Computed values

| crystal | symmetry | case | functional | calculated bandgap energy [eV] |
|---|---|---|---|---|
| Bi2OSe2 | Cmc21 | - | r2SCAN+D3(BJ)-ATM | 1.34 |
| Pd1 Pt17 S36 | P2/m | - | HSE06+D3 | 0.43 |
| Cu5 Y4 Zr1 | P4/mmm | - | r2SCAN | 0.00 |
| Mn1 Ti1 W2 | P4/nmm | +2.4% (001) biaxial strain | LAK | 0.00 |
| Sr₀.₃₇₅Ba₀.₆₂₅Cu₂O₂ | I4₁/amd | substitutionally disordered alloy | HSE06 | 2.78 |
| C₁₆H₁₃N₃O₃ | R3 | - | r2SCAN+rVV10 | 3.01 |
| C11H13N3O9Zn | P-1 | - | HSE06 | 4.63 |
| Ce2 Mn1 Se4 | P2₁ | - | HSE06 | 2.09 |
| LaRuIrP2 | P4/nmm | (100) surface, 4.2 Å film | HSE06 | 0.00 |
| K2Ca2US6 | C2/m | - | HSE06 | 2.48 |
| Ge1 Ru2 Si1 Y1 | - | (100) thin film, approx. thickness 8 Å, Co instead of the outermost Ru | HSE06 | 0.00 |
| Al1 Zn1 | Cm | - | r2SCAN | 0.00 |